First-principles data

Within DFT-r2SCAN, Mg2CoSn (space group No. 194) is found to have a nearest neighbours (Co–Sn) of 2.55 Å and a nearest neighbours (Mg–Co) of 2.82 Å.
FeNi2Cu (space group R-3m) was studied in DFT-r2SCAN, where its net moment equals 0.0 μB/atom.
CaSc2HfS6 (space group No. 146) was studied in DFT-r2SCAN, where its mean electron mass equals 2.60 m_e.
Within DFT-HSE06, CsNO3 (space group No. 160) is found to have a theoretical smallest direct gap of 5.274 eV.